Calculated properties

## SrThV2O8 (I-4)
r2SCAN+U results
conventional cell volume: 316.6 Å³
number of atoms in the cell: 24

## KSr3Sn11ReO16 (P1)
DFT-r2SCAN results
unit cell volume (32 atoms): 599.7 Å³
volume per atom: 18.74 Å³

## LiBaAlF6 (F-43m)
DFT-r2SCAN results
unit-cell volume: 474.5 Å³
number of atoms in the cell: 36
volume per atom: 13.18 Å³

## Ga4AlAs5 (I-4m2)
DFT-PBE results
unit cell volume: 474.6 Å³
number of atoms in the cell: 20

## Sr2GaSi3 (Pmm2)
DFT-r2SCAN results
unit cell volume: 139.3 Å³
number of atoms in the cell: 6
volume per atom: 23.22 Å³

## B2Al4P5As (P3m1)
DFT-PBEsol results
unit cell volume (12 atoms): 213.6 Å³

## BaBiMgF7 (P21/c)
DFT-r2SCAN results
cell volume: 585.6 Å³
number of formula units Z: 4
volume per atom: 14.64 Å³

## SrPt3Cu2 (P6/mmm)
AM05 results
conventional cell volume (6 atoms): 102.3 Å³
volume per atom: 17.06 Å³